DFT results

| Compound | Theory | F_vib(50 K) [meV per atom] | F_vib(100 K) [meV per atom] | F_vib(200 K) [meV per atom] | F_vib(298 K) [meV per atom] | F_vib(600 K) [meV per atom] | F_vib(1000 K) [meV per atom] |
|---|---|---|---|---|---|---|---|
| hexagonal tungsten disilicide | r2SCAN | 51 | 50 | 40 | 22 | -74 | -259 |